First-principles data

crystal	space group	method	remark	compression modulus [GPa]
monoclinic Ba$_3$B$_2$S$_6$	No. 15	r²SCAN+rVV10	-	36
CaMnO(BO3)	Pnma	r²SCAN+U	-	124
monoclinic NdScI$_3$	No. 12	r²SCAN+rVV10	-	20
hexagonal Mg$_2$FeGa$_3$	No. 194	r2SCAN	doubtful	75
Cu2CdSiTeS3	Cm	r2SCAN	-	71
hexagonal VIrSi	No. 189	MACE-MPA-0 (machine-learned potential)	-	221
trigonal V$_8$Ga$_2$C$_3$N$_3$	No. 164	PBEsol	-	239
tetragonal ordered SrCu$_2$Ge$_{0.5}$Si$_{1.5}$	No. 115	r2SCAN	-	87
tetragonal La$_2$CrNi$_3$As$_4$	No. 115	r2SCAN	-	110
cubic ordered Sr$_{0.5}$Ca$_{0.5}$Pt$_2$	No. 216	r2SCAN	-	139
orthorhombic V$_{12}$MoSi$_3$	No. 47	r2SCAN	-	206
cubic TiV$_2$O$_7$	No. 205	r2SCAN	-	68